Simulation summary

| compound | symmetry | functional | result |
|---|---|---|---|
| Sc-Sn compound ScSn₂ | I4₁/amd | DFT (r2SCAN) | unit cell volume (Z = 8) 564.5 Å³ |
| SnGeCSi5 | Cm | DFT (LDA) | unit cell volume (16 atoms) 293.5 Å³ |
| AgGeP | R3m | BEEF-vdW | unit cell volume (hexagonal axes) 209.7 Å³; number of atoms in the cell 9 |
| Y-Ni-In-Al compound YNi₄InAl₂ | C2/m | DFT-PBEsol | unit cell volume (16 atoms) 244.2 Å³ |
| titanium vanadium gallium carbide (TiV₂GaC₂) | P6₃/mmc | DFT (r2SCAN) | unit cell volume (Z = 2) 135.2 Å³; volume per atom 11.27 Å³ |
| Ni-Au-Cu-Sn compound Ni₄AuCuSn₂ | Amm2 | DFT (r2SCAN) | unit cell volume 221.6 Å³; number of atoms in the cell 16 |
| palladium selenide (Pd₄Se) | P4̄2₁c | r2SCAN+rVV10 | unit cell volume 155.8 Å³; number of atoms in the cell 10 |
| Li3MnAl2NbO7 | R3m | r2SCAN+U | unit cell volume (hexagonal axes) 378.8 Å³; number of atoms in the cell 42; volume per atom 9.020 Å³ |
| lead magnesium sulfide (PbMgS₂) | R3̄m | DFT-PBEsol | unit cell volume (hexagonal axes, Z = 3) 258.0 Å³ |
| cadmium indium aluminum oxide (CdInAlO₄) | Imma | DFT-PBE | unit cell volume (Z = 4) 352.0 Å³ |
| Ca₄PBr₅ | C2/m | hybrid DFT (HSE06) | unit cell volume (20 atoms) 625.2 Å³; volume per atom 31.26 Å³ |
| Ti₃ON | Imm2 | DFT (LDA) | unit cell volume (10 atoms) 107.2 Å³ |